Q: What does PBEsol+D4 give for NiAs-type MgSe (P63/mmc, #194)?
A: The conventional cell volume (4 atoms) is 79.61 Å³.

Q: What does r2SCAN meta-GGA give for Ag1 Al1 Ba1 Ge2 (I-4m2, #119)?
A: The unit-cell volume (Z = 2) is 226.4 Å³ and the volume per atom is 22.64 Å³.

Task: estimate the DFT-LDA result for Ir1 Ta1 Ti2 (P42/mmc, #131).
Answer: unit cell volume (Z = 2) 123.4 Å³ and volume per atom 15.42 Å³

Task: estimate the r2SCAN meta-GGA result for As2 Ba1 Cu6 (P4/mmm, #123).
Answer: unit cell volume (9 atoms) 152.2 Å³ and volume per atom 16.91 Å³

Q: What does r2SCAN+rVV10 give for As1 In3 P3 Sb1 (Amm2, #38)?
A: The cell volume V (16 atoms) is 406.8 Å³ and the volume per atom is 25.43 Å³.

Task: estimate the HSE06 hybrid DFT result for tetragonal CuCr2O4 (I41/amd, #141).
Answer: conventional cell volume 286.2 Å³ and number of atoms in the cell 28

Task: estimate the r2SCAN+rVV10 result for C6H5F4NO3S (P21/c, #14).
Answer: unit cell volume (80 atoms) 848.0 Å³

Task: estimate the r2SCAN meta-GGA result for Al5 As2 P3 (Cm, #8).
Answer: unit cell volume 428.9 Å³ and number of formula units Z 2

Task: estimate the r2SCAN meta-GGA result for Al1 O4 V1 (I-4, #82).
Answer: volume of the conventional unit cell 244.2 Å³, number of formula units Z 2 and volume per atom 20.35 Å³

Q: What does r2SCAN meta-GGA give for Au1 Ga1 V1 (P-62m, #189) (remark: not the ground state)?
A: The unit cell volume (9 atoms) is 146.0 Å³.

Task: estimate the r2SCAN meta-GGA result for Cs2 F6 Na1 Yb1 (Fm-3m, #225).
Answer: unit cell volume 713.6 Å³ and number of formula units Z 4

Task: estimate the r2SCAN meta-GGA result for Pb2NiO3F (P4/nmm).
Answer: conventional cell volume 194.5 Å³ and number of atoms in the cell 14

Q: What does r2SCAN+rVV10 give for Ba2Pd4InBi3 (P-4m2)?
A: The conventional cell volume is 255.0 Å³ and the number of formula units Z is 1.

Task: estimate the r2SCAN meta-GGA result for Ge2 Hf9 O32 Zr5 (P-42m, #111).
Answer: conventional cell volume (48 atoms) 526.6 Å³

Task: estimate the PBE+D3(BJ) result for Ba1 O1 Pb1 Sr2 (P4/mmm, #123).
Answer: unit cell volume (5 atoms) 149.8 Å³

Q: What does GGA-PBEsol give for Au2 Li1 O4 P1 (I-4, #82)?
A: The unit cell volume is 196.4 Å³ and the number of atoms in the cell is 16.

Q: What does r2SCAN meta-GGA give for HfTiO4 (P-4m2)?
A: The volume of the conventional unit cell (6 atoms) is 62.33 Å³.

Task: estimate the r2SCAN meta-GGA result for Mn1 O6 Sr1 W1 (P312, #149).
Answer: unit cell volume 120.4 Å³ and number of formula units Z 1

Task: estimate the r2SCAN meta-GGA result for Al2 O3 (C2/m, #12).
Answer: unit cell volume (20 atoms) 219.6 Å³ and volume per atom 10.98 Å³

Task: estimate the r2SCAN+rVV10 result for Hf1 Pu3 S8 Tl3 (R-3m, #166).
Answer: cell volume (hexagonal axes) 1240 Å³, number of atoms in the cell 45 and volume per atom 27.56 Å³

Q: What does rev-vdW-DF2 give for CdI2-type GeI2 (P-3m1)?
A: The unit cell volume is 107.1 Å³ and the number of formula units Z is 1.

Task: estimate the DFT-LDA result for Al4 N1 P2 Sb1 (P-4m2, #115).
Answer: unit cell volume (Z = 1) 148.4 Å³

Task: estimate the DFT-LDA result for NaCl-type LiI.
Answer: volume of the conventional unit cell 195.8 Å³ and number of atoms in the cell 8

Q: What does PET-MAD-S 1.6+D3(BJ) (machine-learned potential) give for Cd5 Hg1 Se2 Te4 (C2, #5)?
A: The volume of the unit cell is 780.3 Å³ and the number of formula units Z is 2.